First-principles data

PBEsol gives tetragonal AgAsN2 [I-42d] a bulk modulus of 147 GPa.
r²SCAN predicts that RbBe2F5 [C2] has an isochoric specific heat at 298 K of 0.735 J/(g K).
r²SCAN predicts that triclinic Y3(BO3)S3 [P-1] has an elastic constant (C44) of 48.5 GPa, an elastic constant (C55) of 58.1 GPa, an elastic constant (C66) of 48.1 GPa, an elastic constant (C14) of -2.8 GPa, an elastic constant (C15) of 9.4 GPa and an elastic constant (C16) of 2.1 GPa.
r²SCAN gives a (001) slab of triclinic K2GeH2 [P-1] a surface energy of 0.12 J/m².
r²SCAN+rVV10 gives Fm-3m CaO(100) on P63/mmc Al5C3N(0001) a work of separation of 0.835 J/m², a shortest distance across of 1.89 Å and an interface dipole of -2.20 eV.
r²SCAN+rVV10 gives a self-trapped hole in Hg2BeTe3 [Cmc21] (remark: no self-trapped carrier was found) a trapping energy of 0.00 eV.
r²SCAN gives monoclinic La2Fe2Ge2N [C2/m] a Curie Weiss temperature of -1120 K.
DSH predicts that scheelite-type strontium molybdate(VI) [I41/a] (at 12 GPa) has a computed band gap of 6.71 eV.